[r²SCAN shifted to the HSE06 gap] Li8GeO6 (P63cm): refractive index at long wavelengths = 1.63, electronic permittivity = 2.66, refractive index at 589 nm = 1.65, birefringence at long wavelengths = 0.004, birefringence at 589 nm = 0.005, Abbe number = 51
[DFT-r2SCAN] NbMn4Zn (F-43m, no. 216): states at the Fermi level per eV per atom of its element (Nb 4d) = 0.56, states at the Fermi level per eV per atom of its element (Mn 3d) = 0.51, states at the Fermi level per eV per atom of its element (Zn 3d) = 0.013
[r²SCAN+rVV10] ordered Hg0.25Cd0.75Cl2 (R-3m, no. 166): calculated band gap = 2.90 eV
[r²SCAN+rVV10] C15 NbCo2: net moment = 1.10 μB per atom
[DFT-PBEsol] Ga4AlBAs6 (P3m1, no. 156), (11-20) in-plane biaxial strain of -1%: volume = 21.2 Å³ per atom
[r²SCAN + SOC] Ca2Sn (Pnma), electrons (remark: The undoped crystal's own electrons and holes change the coefficient by 10 μV/K or more up to 10¹⁹ per cm³ at 600 K and up to 10²⁰ at 900 K, and the second set's often at heavier doping and lower temperature too. Those values hang on the gap, and on giving electrons and holes the same relaxation time. r2SCAN usually makes a gap too narrow. HSE06 gives these bands a gap of 0.37 eV): Seebeck coefficient at 900 K (doping 1e+18 per cm³) = -84 μV/K, Seebeck coefficient at 900 K (doping 1e+19 per cm³) = -179 μV/K, Seebeck coefficient at 900 K (doping 1e+20 per cm³) = -251 μV/K, Seebeck coefficient at 900 K (doping 1e+21 per cm³) = -110 μV/K
[DFT-r2SCAN] RbPuO(PO4) (C2/c, no. 15): sizes of spin moments (with spin-orbit coupling, Pu) = 3.30 μB, net spin moment (with spin-orbit coupling) = 3.86 μB per formula unit
[DFT-r2SCAN] SrCaZnSi3 (Fmmm): field gradient Vzz (Sr) = 0.42 ×10²¹ V/m², field gradient's asymmetry (Sr) = 0.37, quadrupole coupling size (Sr) = 3.06 MHz, highest NQR line (Sr) = 0.505 MHz, field gradient Vzz (Ca) = 0.47 ×10²¹ V/m², field gradient's asymmetry (Ca) = 0.28
[SG4] K2ThPbSeS3 (Pm): mean electronic relative permittivity = 5.704, long-wavelength refractive index (mean over directions) = 2.388
[r²SCAN+rVV10] Cs4HgP2 (R-3m): bulk modulus = 15 GPa
[r²SCAN+rVV10 shifted to the HSE06 gap] Rb2PaI5F (I4mm): refractive index at long wavelengths = 1.79, electronic permittivity = 3.22, refractive index at 589 nm = 1.83, birefringence at long wavelengths = 0.028, birefringence at 589 nm = 0.028, Abbe number = 29
[DFT-PBEsol] Tl2SeCl4Br2 (I4/mmm), -3% biaxial strain in the (001) plane: volume = 26.2 Å³ per atom
[r²SCAN+rVV10] P6/mmm LaZn5(0001) on P63/mmc Zr(0001): work of separation = 3.67 J/m², shortest distance across = 2.83 Å, contact potential = 0.00 eV
[DFT-r2SCAN] silver monofluorophosphate (Ag2PO3F) (C2/c, no. 15), self-trapped electron polaron (remark: no self-trapped carrier was found): trapping energy = 0.00 eV
[DFT-r2SCAN] zircon-type ZrSiO4: rms displacement at 298 K (Zr, c) = 0.050 Å, rms displacement at 298 K (Zr, perpendicular to c) = 0.053 Å, rms displacement at 298 K (Si, c) = 0.047 Å, rms displacement at 298 K (Si, perpendicular to c) = 0.057 Å, rms displacement at 298 K (O, c) = 0.064 Å, rms displacement at 298 K (O, perpendicular to c) = 0.078 Å
[r²SCAN+rVV10 shifted to the HSE06 gap] Cs2Au2PaTe4 (C2/m): refractive index at long wavelengths = 2.64, electronic permittivity = 6.98, refractive index at 589 nm = 3.23, birefringence at long wavelengths = 0.469, onset of direct absorption at 1 per μm = 1.70 eV